Simulation summary

formula & symmetry & theory & states at the Fermi level [per eV per atom] \\
\hline
Zr2ZnIn & P4/mmm & r2SCAN meta-GGA & 0.88 \\
Sc2Pt2Al3Ge & Cm & r2SCAN meta-GGA & 0.24 \\
Ag3Sn4Te8 & C2/m & r2SCAN+rVV10 & 0.39 \\
ZrTi2Ni2Pd2As4 & Pm & r2SCAN meta-GGA & 0.19 \\